CuSbF6 (Fm-3m); r²SCAN; dNN(Sb–F): 1.94 angstrom; dNN(Cu–F): 2.09 angstrom
HfNb(PO4)3 (R3c); r²SCAN; dNN(P–O): 1.51 angstrom; dNN(Nb–O): 1.95 angstrom; dNN(Hf–O): 2.04 angstrom